Computed values

InGaAlSb3 (P2) by HSE06 → calculated widest gap in the density of states around E_F 0.933 eV, calculated HOMO-LUMO gap 0.933 eV
V8N (P42/mnm, No. 136), at 300 K by r2SCAN → size of cubic forces relative to harmonic forces in per cent for classical thermal motion 12, four-phonon percentage of the total scattering rate of heat-carrying phonons 7, coherence contribution to lattice thermal conductivity in percent 1
FeThY2C3 (P4/mmm, No. 123), (001) surface by r2SCAN → surface energy γ 1.01 J m⁻²
Cu2SO4 (Fddd, No. 70), conduction electrons by HSE06 + spin-orbit coupling → peak thermoelectric power factor per relaxation time at 300 K 4.1 ×10¹⁰ W/(m K² s), peak thermoelectric power factor per relaxation time at 600 K 11 ×10¹⁰ W/(m K² s), peak thermoelectric power factor per relaxation time at 900 K 20 ×10¹⁰ W/(m K² s)
TlSnIF2 (P21/m) by r2SCAN + spin-orbit coupling → valence-band spin splitting 0.00 meV, valence-band spin-splitting constant 0.00 eV Å, energy separation of the spin-split conduction bands 0.00 meV, conduction-band spin-splitting coefficient α 0.00 eV Å
Te2SeO7 (Pmn21, No. 31) by r2SCAN+rVV10 → centroid of the Te-projected phonon DOS 176 cm^-1, centroid of the Se-projected phonon DOS 329 cm^-1, centroid of the O-projected phonon DOS 429 cm^-1
Na3CeSn2S6 (C2/m) by r2SCAN → V/N 23.2 Å³/atom
BaInAlF6 (P3m1), electrons by HSE06 + spin-orbit coupling → peak thermoelectric power factor per relaxation time at 300 K 17 ×10¹⁰ W/(m K² s), peak thermoelectric power factor per relaxation time at 600 K 42 ×10¹⁰ W/(m K² s), peak thermoelectric power factor per relaxation time at 900 K 58 ×10¹⁰ W/(m K² s)